Computed values

Crystal  Space group  System  Theory  Result
orthorhombic Pd5Y3(1 1 0) surface  Cmcm  outermost layer Pd, subsurface Pd and 2 Y  r2SCAN meta-GGA  tensile surface stress averaged over directions 0.7 N/m
trigonal PuLaKCl6  P-31c  -  r2SCAN+rVV10  calculated band gap 0.57 eV
Sr3ZrF10  Cmcm  -  r2SCAN shifted to the HSE06 gap  refractive index at 589 nm (along a) 1.53; refractive index at 589 nm (along b) 1.52; refractive index at 589 nm (along c) 1.54
C4H6Cl4Cu4N4  P21/c  -  r2SCAN+rVV10  electron mass (at 6° from [101]) 5.2 m_e; electron mass (at 26° from a) 8.4 m_e; electron mass (along b) 9.6 m_e
trigonal In7Sr2  P-3m1  -  r2SCAN meta-GGA  nearest neighbours (In–In) 3.01 Å; nearest neighbours (Sr–In) 3.58 Å
monoclinic CaAsP  C2  -  r2SCAN + spin-orbit coupling  r2SCAN gap with the coupling 0.66 eV
monoclinic Mg5SrSe6  C2/m  -  r2SCAN meta-GGA  energy of formation -1.57 eV per atom
hexagonal TaUC2(10-12) surface  P63/mmc  -  r2SCAN meta-GGA  work function 3.54 eV
Pd0.492Rh0.508  Fm-3m  random mixed crystal  r2SCAN meta-GGA  mixing energy 78.9 meV/atom; interaction parameter 0.316 eV per shared site; net spin moment 0.46 μB/atom; density 12.09 g/cm³; volume above Vegard's law 0.3 %
orthorhombic TiCuNaS3  Pnma  Nb-on-Ti substitution, in the growth environment that most promotes this defect  r2SCAN with HSE06 band edges  formation energy with Fermi level at valence band top (charge +1) -0.17 eV; formation energy with Fermi level at valence band top (charge 0) 0.36 eV
tetragonal PdFeSi  P4/nmm  -  r2SCAN meta-GGA  mean Bader charge (Fe) 0.13 e; mean Bader charge (Pd) -0.39 e; mean Bader charge (Si) 0.26 e
rhombohedral CaZrO3 (calcium zirconium trioxide)  R-3  -  r2SCAN meta-GGA  vibrational free energy (50 K) 63 meV/atom; vibrational free energy (100 K) 62 meV/atom; vibrational free energy (200 K) 54 meV/atom; vibrational free energy (298 K) 38 meV/atom; vibrational free energy (600 K) -47 meV/atom; vibrational free energy (1000 K) -217 meV/atom
rhombohedral AlScCO  R-3m  temperature: 300, grain: 20  HSE06 hybrid DFT  lattice thermal conductivity in its best direction at 300 K by the Boltzmann equation in HSE06 20.77 W/(m K); mean lattice thermal conductivity with one isotope of each element at 300 K by the Boltzmann equation in HSE06 19.75 W/(m K); share of the heat-carrying phonons' scattering that is by four-phonon collisions at 300 K by the Boltzmann equation in HSE06 3.9 %; free path beyond which half of the heat is carried at 300 K by the Boltzmann equation in HSE06 58.1 nm; lattice thermal conductivity along a at 300 K by the Boltzmann equation in HSE06 20.77 W/(m K); lattice thermal conductivity along b at 300 K by the Boltzmann equation in HSE06 20.77 W/(m K)
orthorhombic Au2Pd3Y  Cmmm  -  r2SCAN meta-GGA  reflectance (450 nm) 49 %; reflectance (550 nm) 48 %; reflectance (633 nm) 48 %; reflectance (650 nm) 48 %
Mg5AgIn2Ga2  P4/mbm  -  r2SCAN meta-GGA  interband ε2 (3 eV) 9.5; interband ε2 (5 eV) 1.8
triclinic Ag2AsPSe4  P1  -  r2SCAN+rVV10  calculated least direct gap 1.78 eV